We ran DFT (r2SCAN) on CuZn7Co15ThS32 (R3m) and found that its net magnetic moment is 0.00 μB/formula unit. When Mn2CrBrCl5 (Pmn21) is calculated with r2SCAN+U+rVV10, the net magnetic moment is 0.00 μB per formula unit. When K15Ga15O28(NH2)F3 (P1) is calculated with hybrid DFT (HSE06), the net magnetic moment is 0.00 μB/formula unit. We ran DFT (r2SCAN) on Mn2CoZn (P4/mmm) and found that its total magnetic moment is 0.00 μB per formula unit. When Ba8In8O19 (Cm) is calculated with PBE0, the total magnetic moment per formula unit is 0.00 μB. When MgCr5Te8 (F-43m) is calculated with DFT (r2SCAN) (remark: another spin order may be lower), the net magnetic moment is 16.00 μB per formula unit. We ran r2SCAN+rVV10 on Ag2HgGeTe4 (I-4) and found that its magnetic moment per formula unit is 0.00 μB. We ran DFT (PBE) on LiAgSn2Te3 (R3m) and found that its magnetic moment is 0.00 μB per formula unit.